At the r2SCAN level, GeTe (Imm2) shows a theoretical Kane energy of the transition across the least direct gap of 4.04 eV and a theoretical height of the onset of absorption above the band gap of 0.25 eV.
At the r2SCAN level, orthorhombic CdK₂O₂ (Pbcn) shows a theoretical Kane energy of the transition across the least direct gap of 0.65 eV.
According to r2SCAN, enargite-type copper(I) tetrathiophosphate (gap: HSE06, wavelength: 589, thickness: 500) has a theoretical Kane energy of the transition across the least direct gap of 0.94 eV.
According to r2SCAN, tetragonal Ag₂KPS₄ (I4̄2m) (gap: HSE06, wavelength: 1064, thickness: 500) has a theoretical Kane energy of the transition across the least direct gap of 0.00 eV.
At the r2SCAN+rVV10 level, tetragonal GaSbO₄ (gallium antimonate) (I4₁md) shows a theoretical Kane energy of the transition across the least direct gap of 0.00 eV.
At the r2SCAN+U level, trigonal VMnKO₄ (P321) (gap: HSE06, wavelength: 589, thickness: 500) shows a theoretical Kane energy of the transition across the least direct gap of 0.17 eV.
According to r2SCAN+D4, orthorhombic W₂O₅Cl₂ (Cmm2) has a theoretical Kane energy of the transition across the least direct gap of 1.49 eV.
At the r2SCAN+rVV10 level, trigonal K₃AuN₆ (P3̄m1) (gap: HSE06, wavelength: 589, thickness: 500) shows a theoretical Kane energy of the transition across the least direct gap of 4.49 eV.
According to r2SCAN+rVV10, Si2Cl3F (Cm) has a theoretical Kane energy of the transition across the least direct gap of 2.41 eV.
According to r2SCAN, KPd2Se3 (P-3m1) has a theoretical Kane energy of the transition across the least direct gap of 0.38 eV.
According to r2SCAN+rVV10, monoclinic GaInS₂ (P2₁/m) has a theoretical Kane energy of the transition across the least direct gap of 2.46 eV and a theoretical height of the onset of absorption above the band gap of 0.21 eV.
At the r2SCAN+rVV10 level, monoclinic Cu₃KTe₂ (C2/m) shows a theoretical Kane energy of the transition across the least direct gap of 0.06 eV.
At the r2SCAN+rVV10 level, Ra3Cd2O3S2 (R3m) (gap: HSE06, wavelength: 589, thickness: 500) shows a theoretical Kane energy of the transition across the least direct gap of 5.15 eV.
At the r2SCAN level, tetragonal Al₃CaLiN₄ (I4₁/a) shows a theoretical Kane energy of the transition across the least direct gap of 0.00 eV.
At the r2SCAN level, trigonal Ga₃InSeS₃ (P3m1) shows a theoretical Kane energy of the transition across the least direct gap of 2.40 eV and a theoretical height of the onset of absorption above the band gap of 0.46 eV.
At the r2SCAN level, monoclinic CsTaCl₆ (cesium hexachlorotantalate(V)) (C2/c) (gap: HSE06, wavelength: 589, thickness: 500) shows a theoretical Kane energy of the transition across the least direct gap of 0.00 eV.
According to r2SCAN+rVV10, monoclinic SnWO₄ (stannous tungstate) (P2₁/c) has a theoretical Kane energy of the transition across the least direct gap of 0.00 eV.
According to r2SCAN, triclinic Li₂C₂O₄ (dilithium oxalate) (P1̄) (gap: HSE06, wavelength: 589, thickness: 500) has a theoretical Kane energy of the transition across the least direct gap of 0.01 eV.
According to r2SCAN, LuBO3 (C2/m) (gap: HSE06, wavelength: 400, thickness: 500) has a theoretical Kane energy of the transition across the least direct gap of 0.00 eV.
At the r2SCAN+rVV10 level, KBr2Cl (P2/m) (gap: HSE06, wavelength: 589, thickness: 500) shows a theoretical Kane energy of the transition across the least direct gap of 0.00 eV.
At the r2SCAN level, NaLiBe2F6 (C2/c) (gap: G0W0, wavelength: 157, thickness: 500) shows a theoretical Kane energy of the transition across the least direct gap of 1.59 eV.
According to r2SCAN, orthorhombic MoMg₃N₄ (Pmn2₁) has a theoretical Kane energy of the transition across the least direct gap of 1.02 eV.
At the r2SCAN level, monoclinic Sb₄O₅Br₂ (P2₁/c) shows a theoretical Kane energy of the transition across the least direct gap of 0.00 eV.
According to r2SCAN, cubic dirubidium telluride has a theoretical Kane energy of the transition across the least direct gap of 4.72 eV.
At the r2SCAN+rVV10 level, trigonal AlSrSiH (P3m1) shows a theoretical Kane energy of the transition across the least direct gap of 1.43 eV and a theoretical height of the onset of absorption above the band gap of 0.63 eV.
According to r2SCAN+rVV10, orthorhombic ZnK₂Te₂ (Ibam) has a theoretical Kane energy of the transition across the least direct gap of 0.08 eV.
According to r2SCAN+rVV10, monoclinic Sr₄SiI₄ (C2/m) has a theoretical Kane energy of the transition across the least direct gap of 0.34 eV and a theoretical height of the onset of absorption above the band gap of 0.14 eV.
At the r2SCAN+rVV10 level, LaZnSbO (P4/nmm) shows a theoretical Kane energy of the transition across the least direct gap of 0.00 eV.
According to r2SCAN+rVV10, triclinic SrSb₂O₂S₂ (P1̄) has a theoretical Kane energy of the transition across the least direct gap of 0.00 eV.
According to r2SCAN, tetragonal RbBr₂F (P4/mmm) has a theoretical Kane energy of the transition across the least direct gap of 0.04 eV.
According to r2SCAN, alpha-SnSe (Pnma) has a theoretical Kane energy of the transition across the least direct gap of 2.99 eV.
According to r2SCAN+rVV10, hexagonal NbNaTe₂ (P6₃/mmc) (gap: HSE06, wavelength: 1064, thickness: 500) has a theoretical Kane energy of the transition across the least direct gap of 1.83 eV.